First-principles data

With MACE-MPA-0 (machine-learned potential), we obtain for cubic ScZrRuRh (F-43m) an energy of formation of -0.80 eV/atom. With r2SCAN+SOC, we obtain for rhombohedral SrCaPtAl (R3m) an energy of formation of -0.71 eV/atom. With DFT (LDA), we obtain for orthorhombic Co5Al6 (Immm) (remark: doubtful: it includes the strain energy of another functional's geometry) an energy of formation of -0.62 eV/atom. Calculations on LaAlS2 (P21/m) with DFT (LDA) (remark: doubtful: it includes the strain energy of another functional's geometry) yield an energy of formation of -1.60 eV/atom.